C6H3Cl2NO2 in P21/m, P = 4 GPa by r2SCAN+D3(BJ) → longest O–neighbour distance in the first coordination sphere 1.226 Å, volumetric change -16.24 %
BaSrZr2O6 in Imm2, +2% uniaxial strain along [100] by r2SCAN → longest O–neighbour distance in the first coordination sphere 2.119 Å, average strain perpendicular to the loading direction -0.471 %
CuAgAl2C2O2Cl8 in P1 by r2SCAN+D3(BJ) → longest O–neighbour distance in the first coordination sphere 1.131 Å
WAlO4 in Cmmm by r2SCAN → longest O–neighbour distance in the first coordination sphere 2.006 Å